Computed values

MgZnSe2 (Cm), Se on Zn's site, site 2a at 0.75 0 0.25; hybrid DFT (HSE06) (remark: further charges may be stable); trap level E$_t$ − E$_v$ (+2/+1): 0.31 eV; trap depth E$_c$ − E$_t$ (+2/+1): 2.68 eV; trap level E$_t$ − E$_v$ (+1/0): 0.78 eV; trap depth E$_c$ − E$_t$ (+1/0): 2.21 eV; trap level E$_t$ − E$_v$ (0/-2): 2.01 eV; trap depth E$_c$ − E$_t$ (0/-2): 0.98 eV
BaGe7P12 (R-3); DFT (r2SCAN); vibrational frequency with the highest IR intensity: 350 cm-1; maximum IR mode intensity: 694 km/mol; total infrared absorption intensity: 3227 km/mol; max. polar LO freq.: 438 cm-1
LiO2Rb5Te (P4/mmm), fluorine-on-tellurium substitution; r2SCAN+rVV10 with HSE06 band edges (remark: further charges may be stable); unpaired-spin count for q = +1: 0.00; unpaired-spin count for q = 0: 1
RhSr$_3$C$_3$P$_2$N (Pm); DFT (r2SCAN) (remark: doubtful: the gap is so narrow that the bands may be inverted); CBM effective mass: 2.29 m_e
CsGa3S5 (P21/c); r2SCAN+rVV10 (remark: without LO-TO splitting); highest phonon wavenumber at q = 0 (without LO–TO splitting): 428 cm-1
Bi$_3$LuO$_6$ (R-3); r2SCAN shifted to the HSE06 gap; static refractive index n(0): 2.26; optical dielectric constant: 5.13; refractive index n (λ = 589 nm): 2.36; birefringence in the long-wavelength limit: 0.066; birefringence value (Δn) at λ = 589 nm: 0.097; Abbe coefficient: 17
BaCuVTe3 (Cmcm); r2SCAN+rVV10; distance between the nearest copper and tellurium atoms: 2.57 angstrom; distance between the nearest vanadium and tellurium atoms: 2.84 angstrom; distance between the nearest barium and tellurium atoms: 3.48 angstrom
IrY$_3$Te$_2$ (Immm); r2SCAN+rVV10; shear modulus of elasticity: 32.9 GPa; tensile modulus: 85.4 GPa; Poisson ratio: 0.30; density ρ: 7.20 g/cc; inverse volume compressibility: 69.7 GPa; Ranganathan–Ostoja-Starzewski anisotropy index: 0.88
stannite SnZnAg$_2$S$_4$, biaxially strained by -1% in the (110) plane; DFT (PBEsol); lowest q = 0 optical phonon frequency ν$_{opt}$ (minus sign if imaginary): 41.76 cm-1
TiN(001) on N-terminated MoN(11−20); r2SCAN+rVV10; interfacial cleavage energy: 1.54 J/m2; adhesion work (no more than twice the surface energy of the metal): 1.54 J/m2; film–substrate separation: 2.24 angstrom
ZrFePd2 (I4/mmm); SevenNet-l3i5 (machine-learned potential); VRH shear modulus G: 50.00 GPa; aggregate Young's modulus Y (VRH): 137.1 GPa; elastic stiffness c11: 208.4 GPa; elastic stiffness c12: 158.9 GPa; elastic stiffness c13: 147.0 GPa; elastic stiffness c33: 281.2 GPa
SnAg$_4$Sc$_5$ (P4/mmm); PET-OMat-S (machine-learned potential); VRH shear modulus G: 20.69 GPa; aggregate Young's modulus Y (VRH): 56.87 GPa; elastic stiffness c11: 83.97 GPa; elastic stiffness c12: 70.65 GPa; elastic stiffness c13: 70.38 GPa; elastic stiffness c33: 87.00 GPa
SnLi$_5$As$_3$ (C2/c); DFT (r2SCAN); plasma energy ħω_p: 0.98 eV; √⟨v_F²⟩: 2.62 ×10⁵ m/s; ρλ: 144 ×10⁻¹⁶ Ω m²; lowest free-carrier plasma energy: 0.69 eV; maximum Drude plasma frequency: 1.34 eV; resistivity scaling figure of merit ρλ for the best axis: 84.9 ×10⁻¹⁶ Ω m²
Tb$_{16}$B$_4$Br$_{23}$(001) surface (C2/m), terminated by Br (out of 3 Br), with 2 Br (out of 3 Br) and 2 Tb beneath; r2SCAN+rVV10; surface energy per unit area: 0.23 J/m2
Sn$_2$CsCl$_5$ (I4/mcm), conduction electrons; r2SCAN+SOC; Seebeck coefficient at 300 K and a carrier concentration of 1e+18 cm⁻³: -510 μV K⁻¹; Seebeck coefficient at 300 K and a carrier concentration of 1e+19 cm⁻³: -312 μV K⁻¹; Seebeck coefficient at 300 K and a carrier concentration of 1e+20 cm⁻³: -123 μV K⁻¹; Seebeck coefficient at 300 K and a carrier concentration of 1e+21 cm⁻³: -81 μV K⁻¹
BaSeS (Cmcm), 2D slab, 2-layer; rev-vdW-DF2; energy of cleavage: 0.42 J/m2
AlAgS$_2$ (Pmc2$_1$); r2SCAN+rVV10; energy above the lowest-energy combination of other phases: 19 meV/atom
InMn$_3$Sb$_5$ (P6/mmm); DFT (r2SCAN); plasma energy ħω_p: 3.67 eV; √⟨v_F²⟩: 5.34 ×10⁵ m/s; ρλ: 21.2 ×10⁻¹⁶ Ω m²; lowest free-carrier plasma energy: 1.14 eV; maximum Drude plasma frequency: 4.42 eV; resistivity scaling figure of merit ρλ for the best axis: 14.9 ×10⁻¹⁶ Ω m²
Al$_2$C (P6$_3$/mmc); rVV10; lowest q = 0 optical phonon frequency ν$_{opt}$ (minus sign if imaginary): 90.22 cm-1
TaFeIrZn (F-43m); DFT (r2SCAN); avg. Bader charge (Ta): 1.31 e; avg. Bader charge (Fe): 0.01 e; avg. Bader charge (Ir): -1.59 e; avg. Bader charge (Zn): 0.26 e
Sn$_3$Ca$_4$Sr$_3$N$_2$ (Cmmm); hybrid DFT (HSE06); calculated E$_g$ (with SOC): 0.00 eV
Nb$_2$ZnBa$_3$O$_9$ (P-3m1); r2SCAN, of the electrons alone, at long wavelengths; birefringence Δn: 0.025; RI: 2.174
SnGaAlI$_6$ (R3); SevenNet-0+D3(BJ) (machine-learned potential); average volume per atom: 39.9 Å³ per atom
amorphous Si94La6 oxynitride with 35% N; r2SCAN+rVV10 (remark: a learned potential made the glass); density ρ: 2.80 g/cc